Simulation summary

| formula | space group | theory | result |
|---|---|---|---|
| Pt2CuZn | Pmmm | HISS+SOC | volume of the unit cell (4 atoms) 55.09 Å³; volume per atom 13.77 Å³ |
| NaIrSn4 | I4/mcm, No. 140 | DFT (r2SCAN) | volume of the unit cell 591.6 Å³; number of formula units Z 4 |
| RbSO4F | P-1, No. 2 | r2SCAN+rVV10 | volume of the unit cell (Z = 2) 205.7 Å³ |
| NiCoRuAl3 | P4mm | DFT-PBE | volume of the unit cell (Z = 1) 75.19 Å³; volume per atom 12.53 Å³ |